ZrAs/AlN(000-1) by r²SCAN with HSE06 band edges (remark: this method failed its lab check) => electron barrier 2.91 eV, hole barrier 2.70 eV